Calculated properties

| compound | symmetry | theory | remark | result |
|---|---|---|---|---|
| orthorhombic BeCN2 | Pbcm | r2SCAN | - | conventional cell volume (Z = 4) 153.1 Å³ |
| Mn2PCl | P3m1 | PBEsol | not the ground state | cell volume 64.58 Å³; number of formula units Z 1 |